Experimentally, Zn2GeO4 (R-3) has a density of 4.823 g/cm³. cubic spinel Zn2GeO4 was studied in r2SCAN, where its E_above_hull equals 44 meV per atom, its E_coh equals 4.31 eV atom⁻¹ and its mass per unit volume equals 6.15 g cm⁻³.